Simulation summary

Calculations on a Hf<sub>i</sub> center in monoclinic Hf<sub>3</sub>N<sub>4</sub> (hafnium(IV) nitride) (C2/m) (in the growth that favours it most) with r2SCAN with HSE06 band edges (remark: further charges may be stable) yield a formation energy for E<sub>F</sub> in the middle of the band gap of -2.48 eV.
Calculations on an Al<sub>Si</sub> center in chalcopyrite zinc silicon phosphide (I-42d) (in the growth that favours it most) with r2SCAN with HSE06 band edges yield a formation energy for E<sub>F</sub> in the middle of the band gap of 0.13 eV.
With r2SCAN with HSE06 band edges, we obtain for an Ag<sub>Hg</sub> center in tetragonal AlHg<sub>2</sub>AgS<sub>4</sub> (I-42m) (in the growth that favours it most) a formation energy for E<sub>F</sub> in the middle of the band gap of 0.39 eV.
With r2SCAN+rVV10 with HSE06 band edges, we obtain for a H<sub>i</sub> center in orthorhombic GaYBa<sub>2</sub>Te<sub>5</sub> (Cmc2<sub>1</sub>) (in the growth that favours it most) (remark: further charges may be stable) a formation energy for E<sub>F</sub> in the middle of the band gap of 1.39 eV.
With r2SCAN with HSE06 band edges, we obtain for a Zr<sub>Tb</sub> center in hexagonal Tb<sub>3</sub>WO<sub>9</sub>B (P6<sub>3</sub>) (in the growth that favours it most) (remark: further charges may be stable) a formation energy for E<sub>F</sub> in the middle of the band gap of -0.61 eV.
With r2SCAN+rVV10 with HSE06 band edges, we obtain for a Hf<sub>Ag</sub> center in monoclinic HfAgCsTe<sub>3</sub> (P2<sub>1</sub>/m) (in the growth that favours it most) a formation energy for E<sub>F</sub> in the middle of the band gap of 1.22 eV.
Calculations on a F<sub>S</sub> center in monoclinic Ag<sub>3</sub>SbSe<sub>2</sub>S<sub>2</sub> (C2) (in the growth that favours it most) with r2SCAN+rVV10 with HSE06 band edges (remark: further charges may be stable) yield a formation energy for E<sub>F</sub> in the middle of the band gap of 1.11 eV.
With r2SCAN with HSE06 band edges, we obtain for a F<sub>S</sub> center in tetragonal CuSrSF (P4/nmm) (in the growth that favours it most) a formation energy for E<sub>F</sub> in the middle of the band gap of 2.40 eV.
With r2SCAN with HSE06 band edges, we obtain for a F<sub>S</sub> center in monoclinic ordered ZnTe<sub>0.5</sub>S<sub>0.5</sub> (Cm) (site 2a at 0.92 0 0.28, in the growth that favours it most) a formation energy for E<sub>F</sub> in the middle of the band gap of 1.21 eV.
With r2SCAN with HSE06 band edges, we obtain for a V<sub>Ca</sub> center in scheelite-type ZnCaF<sub>4</sub> (in the growth that favours it most) a formation energy for E<sub>F</sub> in the middle of the band gap of -1.08 eV.
Calculations on a V<sub>As</sub> center in monoclinic ZnGeAsP (Cc) (in the growth that favours it most) with r2SCAN with HSE06 band edges (remark: further charges may be stable) yield a formation energy for E<sub>F</sub> in the middle of the band gap of 1.64 eV.
Calculations on an Al<sub>As</sub> center in rhombohedral Al<sub>3</sub>Ba<sub>3</sub>As<sub>5</sub> (R-3c) (site 36f at 0.06 0.2 0.31, in the growth that favours it most) with r2SCAN+rVV10 with HSE06 band edges yield a formation energy for E<sub>F</sub> in the middle of the band gap of 2.15 eV.
With r2SCAN with HSE06 band edges, we obtain for a V<sub>Ca</sub> center in rhombohedral CaCN<sub>2</sub> (calcium cyanamide) (R-3m) (in the growth that favours it most) a formation energy for E<sub>F</sub> in the middle of the band gap of 3.40 eV.
With r2SCAN with HSE06 band edges, we obtain for a V<sub>Sn</sub> center in pyrite-type tin dioxide (in the growth that favours it most) (remark: further charges may be stable) a formation energy for E<sub>F</sub> in the middle of the band gap of 7.80 eV.
With r2SCAN with HSE06 band edges, we obtain for a Nd<sub>Y</sub> center in tetragonal ZnYAsO (P4/nmm) (in the growth that favours it most) a formation energy for E<sub>F</sub> in the middle of the band gap of 0.03 eV.
Calculations on a Cl<sub>O</sub> center in rhombohedral Ti<sub>3</sub>WP<sub>6</sub>O<sub>24</sub> (R3) (site 9b at 0.18 0.72 0.83, in the growth that favours it most) with r2SCAN with HSE06 band edges (remark: further charges may be stable) yield a formation energy for E<sub>F</sub> in the middle of the band gap of 0.87 eV.
Calculations on a Sr<sub>Ag</sub> center in trigonal GaMgAgF<sub>6</sub> (P-31c) (in the growth that favours it most) with r2SCAN with HSE06 band edges (remark: further charges may be stable) yield a formation energy for E<sub>F</sub> in the middle of the band gap of 0.95 eV.
With r2SCAN with HSE06 band edges, we obtain for an Al<sub>Si</sub> center in orthorhombic BaSi<sub>2</sub>O<sub>2</sub>N<sub>2</sub> (Pbcn) (in the growth that favours it most) (remark: further charges may be stable) a formation energy for E<sub>F</sub> in the middle of the band gap of 1.45 eV.
Calculations on a V<sub>H</sub> center in orthorhombic K<sub>3</sub>ErSi<sub>3</sub>O<sub>10</sub>H<sub>2</sub> (Pnma) (in the growth that favours it most) with r2SCAN with HSE06 band edges yield a formation energy for E<sub>F</sub> in the middle of the band gap of 0.38 eV.
With r2SCAN+rVV10 with HSE06 band edges, we obtain for a N<sub>Se</sub> center in monoclinic HfTl<sub>2</sub>Se<sub>3</sub> (P2<sub>1</sub>/m) (site 2e at 0.69 0.25 0.01, in the growth that favours it most) a formation energy for E<sub>F</sub> in the middle of the band gap of 0.54 eV.
Calculations on N on Se's site in Si2Se (Cmcm) (in the growth that favours it most) with r2SCAN+rVV10 with HSE06 band edges yield a formation energy for E<sub>F</sub> in the middle of the band gap of 2.47 eV.
With r2SCAN+rVV10 with HSE06 band edges, we obtain for a V<sub>Sr</sub> center in monoclinic ordered SrSe<sub>0.25</sub>S<sub>0.75</sub> (C2/m) (site 4i at 0.37 0 0.13, in the growth that favours it most) a formation energy for E<sub>F</sub> in the middle of the band gap of 1.36 eV.
Calculations on an O<sub>Sb</sub> center in monoclinic ZnSr<sub>2</sub>SbP (P2<sub>1</sub>/m) (in the growth that favours it most) with r2SCAN+rVV10 with HSE06 band edges yield a formation energy for E<sub>F</sub> in the middle of the band gap of 3.31 eV.
With r2SCAN with HSE06 band edges, we obtain for a Mg<sub>Li</sub> center in orthorhombic HfLiRbS<sub>3</sub> (Cmcm) (in the growth that favours it most) (remark: further charges may be stable) a formation energy for E<sub>F</sub> in the middle of the band gap of -0.44 eV.
Calculations on Ba vacancy in BaAg2S2 (P-3m1) (in the growth that favours it most) with r2SCAN with HSE06 band edges (remark: further charges may be stable) yield a formation energy for E<sub>F</sub> in the middle of the band gap of 0.80 eV.
Calculations on Er on Sr's site in Sr2MgH6 (P-3m1) (in equilibrium with the phases into which the crystal would decompose) with r2SCAN with HSE06 band edges (remark: further charges may be stable) yield a formation energy for E<sub>F</sub> in the middle of the band gap of 0.38 eV.
Calculations on an Al<sub>Zn</sub> center in tetragonal ordered Mg<sub>0.5</sub>Zn<sub>0.5</sub>SnAs<sub>2</sub> (I-4) (in the growth that favours it most) with r2SCAN+rVV10 with HSE06 band edges yield a formation energy for E<sub>F</sub> in the middle of the band gap of -0.03 eV.
With r2SCAN with HSE06 band edges, we obtain for a V<sub>Cd</sub> center in chalcopyrite cadmium germanium phosphide (in the growth that favours it most) a formation energy for E<sub>F</sub> in the middle of the band gap of 1.51 eV.
Calculations on Cd on Ag's site in AgCd2GaS4 (Pmn21) (in the growth that favours it most) with r2SCAN with HSE06 band edges (remark: further charges may be stable) yield a formation energy for E<sub>F</sub> in the middle of the band gap of -0.17 eV.
Calculations on a Dy<sub>Li</sub> center in hexagonal Os<sub>2</sub>Mg<sub>4</sub>LiH<sub>13</sub> (P6<sub>3</sub>/mmc) (in equilibrium with the phases into which the crystal would decompose) with r2SCAN with HSE06 band edges (remark: further charges may be stable) yield a formation energy for E<sub>F</sub> in the middle of the band gap of -0.50 eV.
Calculations on a V<sub>Ba</sub> center in tetragonal ZnLa<sub>2</sub>BaO<sub>5</sub> (I4/mcm) (in the growth that favours it most) with r2SCAN with HSE06 band edges (remark: further charges may be stable) yield a formation energy for E<sub>F</sub> in the middle of the band gap of 0.29 eV.
Calculations on a Cl<sub>O</sub> center in triclinic Sn(IO<sub>3</sub>)<sub>4</sub> (tin(IV) iodate) (P-1) (site 2i at 0.27 0.14 0.55, in equilibrium with the phases into which the crystal would decompose) with r2SCAN+rVV10 with HSE06 band edges yield a formation energy for E<sub>F</sub> in the middle of the band gap of 2.06 eV.